{"formula": "trigonal Sr3Ga3Ge2SbO14", "sg": "P321, No. 150", "case": "+3% (0001) biaxial strain, out-of-plane dimension fixed", "xc": "r²SCAN+D3(BJ)", "lowest zone-center optical phonon frequency (negative if imaginary) [cm-1]": 39.57, "average high-frequency dielectric constant": 3.228, "mean long-wavelength refractive index": 1.797, "birefringence (n_e − n_o)": 0.010}
{"formula": "hexagonal BaIr3Ge2", "sg": "P6/mmm, No. 191", "xc": "r2SCAN", "mean Bader effective charge Q_B of Ba [e]": 1.30, "mean Bader effective charge Q_B of Ir [e]": -0.70, "mean Bader effective charge Q_B of Ge [e]": 0.40}